1. VF2 (space group P42/mnm): r2SCAN+U Néel temperature 4.1 K, mean-field transition temperature TMF 30 K, asymptotic Curie temperature -20 K [observed: Néel temperature = 7 K, Curie-Weiss temperature = -90 K (rutile, magnetic susceptibility)]
2. V3MoCr2 (space group P4/mmm): r²SCAN Néel temperature 851 K, mean-field transition temperature TMF 1380 K, asymptotic Curie temperature -2190 K, spin wave (SW) bandwidth WSW 656 meV, largest spin-wave velocity 120 km s⁻¹
3. Na6CoCl8 (space group R-3m): r2SCAN+U Néel temperature 0.28 K, mean-field transition temperature TMF 0.83 K, asymptotic Curie temperature -2.5 K, spin wave (SW) bandwidth WSW 0.28 meV, largest spin-wave velocity 0.24 km s⁻¹
4. Tl3CdMn2Cl9 (space group P-3m1): r2SCAN+U+rVV10 Néel temperature 51 K, mean-field transition temperature TMF 95 K, asymptotic Curie temperature -132 K, spin wave (SW) bandwidth WSW 8.8 meV, largest spin-wave velocity 5.1 km s⁻¹, min. magnon speed 3.7 km s⁻¹
5. Cs2VCl4F2 (space group C2/m): r2SCAN+U+rVV10 Néel temperature 0.80 K, mean-field transition temperature TMF 2.1 K, asymptotic Curie temperature -0.80 K, spin wave (SW) bandwidth WSW 1.4 meV, largest spin-wave velocity 0.80 km s⁻¹
6. Sr4RuNbO8 (space group Cmmm): r²SCAN Néel temperature 9.9 K, mean-field transition temperature TMF 13 K, asymptotic Curie temperature -2.8 K, spin wave (SW) bandwidth WSW 10 meV, largest spin-wave velocity 4.0 km s⁻¹, min. magnon speed 2.0 km s⁻¹
7. CH6MnN10 (space group P21/c): r²SCAN Néel temperature 190 K, mean-field transition temperature TMF 266 K, asymptotic Curie temperature -272 K, spin wave (SW) bandwidth WSW 28 meV, largest spin-wave velocity 17 km s⁻¹, min. magnon speed 12 km s⁻¹
8. SrGaMoO5 (space group C2/c): r2SCAN+U Néel temperature 23 K, mean-field transition temperature TMF 83 K, asymptotic Curie temperature 76 K, spin wave (SW) bandwidth WSW 86 meV, largest spin-wave velocity 5.0 km s⁻¹, min. magnon speed 0.89 km s⁻¹
9. Na2Cu2Si4O11 (space group P-1): r2SCAN+U Néel temperature 1.8 K, mean-field transition temperature TMF 24 K, asymptotic Curie temperature -32 K
10. KGd2CuS4 (space group Cmcm): r²SCAN Néel temperature 8.4 K, mean-field transition temperature TMF 13 K, asymptotic Curie temperature -18 K, spin wave (SW) bandwidth WSW 1.1 meV, largest spin-wave velocity 0.53 km s⁻¹, min. magnon speed 0.26 km s⁻¹
11. Ba2Cu(AsO4)2 (space group P-1): r2SCAN+U Néel temperature 1.1 K, mean-field transition temperature TMF 1.9 K, asymptotic Curie temperature -1.7 K, spin wave (SW) bandwidth WSW 1.0 meV, largest spin-wave velocity 0.67 km s⁻¹, min. magnon speed 0.30 km s⁻¹
12. C8H5Mn2NO8 (space group P-1): r2SCAN+rVV10 Néel temperature 9.9 K, mean-field transition temperature TMF 35 K, asymptotic Curie temperature -40 K
13. Ta5Cr (space group C2/m): r²SCAN Néel temperature 39 K, mean-field transition temperature TMF 67 K, spin wave (SW) bandwidth WSW 143 meV